CuPt-ordered Ga2AsP (space group R3m) was studied in r2SCAN meta-GGA, where its powder d equals 55.1 pm/V, its largest d with pump and harmonic polarised alike equals 75.5 pm/V and its Miller ratio equals 0.068 pm/V.

Within r²SCAN+U, LuCrF6 (lutetium chromium fluoride) (space group Fm-3m, no. 225) is found to have an electron density of states mass of 42 m_e, an effective density of conduction states at 300 K of 6.9e+21 per cm³, a distance to the next conduction band of its spin of 0.00 eV, a hole mass of 14 m_e, a hole density of states mass of 32 m_e and an effective density of valence states at 300 K of 4.5e+21 per cm³.